Hg2Nb2O7 (space group Fd-3m, #227)
functional: r²SCAN
density: 8.06 g/cm³
energy above competing phases: -11 meV/atom
cohesive energy: 5.06 eV/atom

Ag4SeS (space group P4mm, #99)
functional: r²SCAN
remark: without LO-TO splitting
highest zone-center phonon: 277 cm⁻¹

ScAl3C3(10-14) [P63/mmc] covered by AgInO2(01-12) [R-3m]
functional: r²SCAN+rVV10 with HSE06 band edges
valence offset (film less substrate): -1.41 eV
conduction offset (film less substrate): -0.52 eV

AgBC4N4 (space group P-43m)
functional: r²SCAN
density: 1.95 g/cm³
energy above competing phases: 585 meV/atom
cohesive energy: 5.56 eV/atom
measured: density = 1.964 g/cm³ (cubic, X-ray density)

Ti2InN(0001) [P63/mmc]/Ba2MgWO6(110) [Fm-3m] interface
functional: r²SCAN+rVV10
remark: this method failed a lab check: work of separation
work of separation: 2.28 J/m²

BaTiO3(100) [P4mm]/Cu2O(110) [Pn-3m] interface
functional: r²SCAN+rVV10
shortest distance across: 1.86 Å

Lu3Mn3Ga2Si (space group P-62m, #189)
functional: r²SCAN
largest spin moment within a sphere: 3.75 μB

CuAt (space group F-43m, #216)
functional: HSE06
remark: without LO-TO splitting
highest zone-center phonon: 112 cm⁻¹

Cu4Te3S (space group Pmn21, #31)
functional: r²SCAN
states at the Fermi level: 0.69 per eV per atom

Sr5LaZn6 (space group Cmmm, #65)
functional: r²SCAN
remark: metallic, and in good metals electrons carry most of the heat
bulk over shear modulus: 1.50
longitudinal sound speed: 3.56 km/s
transverse sound speed: 2.11 km/s
mean sound speed: 2.34 km/s
Debye temperature: 227 K
minimum lattice thermal conductivity: 0.46 W/(m K)

Bi2AsS (space group R-3m, #166)
functional: r²SCAN+rVV10
remark: elastically unstable
density: 8.45 g/cm³

HZO (space group Pc, #7), W_Hf–H_i pair, an ordered alloy
functional: r²SCAN
binding energy (positive if they attract) (W_Hf(+2) + H_i(+1) → W_Hf–H_i(+3)): -0.24 eV
binding energy (positive if they attract) (W_Hf(+1) + H_i(+1) → W_Hf–H_i(+2)): -0.08 eV
binding energy (positive if they attract) (W_Hf(0) + H_i(+1) → W_Hf–H_i(+1)): 0.13 eV
binding energy (positive if they attract) (W_Hf(+1) + H_i(-1) → W_Hf–H_i(0)): 0.88 eV
binding energy (positive if they attract) (W_Hf(0) + H_i(-1) → W_Hf–H_i(-1)): 0.22 eV
binding energy (positive if they attract) (W_Hf(-1) + H_i(-1) → W_Hf–H_i(-2)): 0.47 eV

La18.18Si18.18O63.64 glass, Fe_Si, mean over sites
functional: HSE06
remark: this method failed its lab check; a learned potential made the glass
effective correlation energy U (charge -1): 2.32 eV
effective correlation energy U (charge -2): 1.40 eV

CoNiCu (space group P4/nmm, #129)
functional: r²SCAN
volume: 11 Å³ per atom

RbBa3SbO6 (space group R-3c, #167)
functional: r²SCAN
electron mass (in the ab plane): 0.46 m_e
electron mass (along c): 0.41 m_e

Fddd RuAl2(101) on P42/nmc ZrO2(001)
functional: r²SCAN+rVV10 with HSE06 band edges
valence offset (film less substrate): 4.70 eV
conduction offset (film less substrate): -0.40 eV

europium thiosilicate (space group P21/m, #11)
functional: r²SCAN
field gradient Vzz (Si): -0.25 ×10²¹ V/m²
field gradient's asymmetry (Si): 0.67

Ag2CdO4 (space group I41/a, #88), V_Cd, in equilibrium with the phases into which the crystal would decompose
functional: r²SCAN with HSE06 band edges
remark: further charges may be stable
formation energy with Fermi level at valence band top (charge +2): 3.48 eV
formation energy with Fermi level at valence band top (charge 0): 4.84 eV
formation energy with Fermi level at valence band top (charge -2): 6.91 eV

Ir2ZnGe (space group Fm-3m), on the lattice of Ni2ZnGe
functional: r²SCAN
electron-phonon coupling constant λ: 0.358
electrons' mean free path at 300 K: 32.94 nm

CsNd(SeO3)2 (space group C2/c)
functional: r²SCAN
nearest neighbours (Se–O): 1.69 Å
nearest neighbours (Nd–O): 2.44 Å
nearest neighbours (Cs–O): 2.95 Å

KLYF (space group P21/c, #14)
functional: r²SCAN
theoretical least direct gap: 8.07 eV

SrNi2As2 (space group I4/mmm), +1.5% biaxial strain in the (100) plane
functional: HSE06
lowest optical phonon at the zone centre (negative if imaginary): -25.02 cm⁻¹

Sc2GeSe4 (space group Fd-3m, No. 227), Eu incorporated on the Sc sublattice
functional: r²SCAN+rVV10 with HSE06 band edges
transition level above valence band (0/-1): 0.19 eV
transition level below conduction band (0/-1): 1.06 eV

PdSb2 on Si(111)
functional: r²SCAN
interface energy: 0.65 J/m²

AgPd2Zn (space group Fm-3m)
functional: SCAN
volume: 15 Å³ per atom

monoclinic Cu2SiS3 (space group Cc, #9)
functional: r²SCAN
formation energy: -0.5 eV per atom

MoCoRh5Ge (space group Pmmm, #47)
functional: PET-OMat-S (machine-learned potential)
lowest optical phonon at the zone centre (negative if imaginary): 96.92 cm⁻¹

Cu4AlInS6 (space group Cm, #8)
functional: LDA
density of states within about 0.4 eV of the Fermi level: 0.505 states/eV per atom

cubic yttrium oxide (space group Ia-3, #206), V_Y–H_i pair
functional: r²SCAN
transition level above valence band (-2/-4): 4.12 eV

Pnma NiGe(011) on R-3 MgPSe3(0001)
functional: r²SCAN+rVV10
shortest distance across: 2.91 Å
interface dipole: 0.43 eV

NbCu4 (space group I4/m, #87)
functional: HSE06
theoretical band gap: 0.0 eV

monoclinic silver carbonate, -0.75% biaxial strain in the (010) plane
functional: PBEsol
theoretical smallest direct gap: 1.142 eV